| Formula | Space group | System | Method | Result |
|---|---|---|---|---|
| UVO5 | Pbcm | - | r²SCAN+U | nearest neighbours (V–O) 1.58 Å; nearest neighbours (U–O) 2.07 Å |
| wurtzite AlN | P63mc | C on N's site next to Zr on Al's site | hybrid DFT (HSE06) | binding energy (positive if they attract) (C_N(+1) + Zr_Al(+1) + h⁺ → C_N–Zr_Al(+3)) -0.23 eV; binding energy (positive if they attract) (C_N(0) + Zr_Al(+1) → C_N–Zr_Al(+1)) 0.41 eV; binding energy (positive if they attract) (C_N(-1) + Zr_Al(+1) → C_N–Zr_Al(0)) 0.96 eV; binding energy (positive if they attract) (C_N(-1) + Zr_Al(0) → C_N–Zr_Al(-1)) 0.05 eV |
| Cu4I3Cl | P-43m | - | DFT (r2SCAN) | volume 25.2 Å³ per atom |
| Ca2Ba3O5 | P3 | - | DFT (r2SCAN) | energy above competing phases 59 meV/atom; cohesive energy 5.33 eV/atom |
| Al2PdRhLa | P4/nmm | - | DFT (r2SCAN) | electrons per atom (filled shells, La 5d) 2.0; band centre from the Fermi level (filled shells, La 5d) -2.55 eV; electrons per atom (filled shells, La 4f) 0.2; band centre from the Fermi level (filled shells, La 4f) -1.98 eV; electrons per atom (filled shells, Pd 4d) 9.3; band centre from the Fermi level (filled shells, Pd 4d) -3.70 eV |
| HfRh3 | Pm-3m | - | DFT (r2SCAN) | mean phonon frequency (Hf) 118 cm-1; mean phonon frequency (Rh) 164 cm-1 |
| Sr3CoC3N3 | P6_3/m | carbon vacancy (V_{C}), at the chemical potential limit most favorable to the defect | r²SCAN with HSE06 band edges | formation energy with Fermi level in mid gap 0.97 eV |
| Au2Y4O | P2_1/m | - | DFT (r2SCAN) | resistivity times mean free path along worst axis 37.5 ×10⁻¹⁶ Ω m² |